r²SCAN predicts that a tetragonal ErHf2Os3(001) slab [#123] has a work function of 2.4 eV.

r²SCAN predicts that tetragonal Cu3SnO4 [#121] has a Curie temperature of 101 K, a mean field temperature of 117 K, a Curie Weiss temperature of 117 K and a magnon bandwidth of 76 meV.

r²SCAN predicts that orthorhombic ScPdGa4 [#63] has a nearest neighbours (Pd–Ga) of 2.47 Å, a nearest neighbours (Ga–Ga) of 2.62 Å and a nearest neighbours (Sc–Ga) of 2.74 Å.

r²SCAN gives orthorhombic molybdenum boron carbide [#63] a bulk modulus of 333 GPa.

vdW-DF-cx predicts that tetragonal CaLi2InS4 [#121] (on the lattice of CaAg2InS4) has a density of states within about 0.2 eV of the Fermi level of 0.866 states/eV per atom.

r²SCAN with HSE06 band edges gives orthorhombic Ca4PdN2 [#63] a p type limit above valence band of 0.55 eV and a n type limit below conduction band of -0.32 eV.

r²SCAN gives ScPdZn [Cmcm] an electron phonon coupling lambda of 0.35, a three lowest branches share of lambda of 23 %, a superconducting temperature of 0.00 K, a superconducting temperature anisotropic of 0.15 K, a Sommerfeld coefficient with phonon enhancement of 4.9 mJ/(K² mol of formula units) and a states of both spins at Fermi level of 0.51 per eV per atom.

WC predicts that Cu2ZnGeSTe3 [Amm2] has a density of states within about 0.4 eV of the Fermi level of 0.373 states/eV per atom.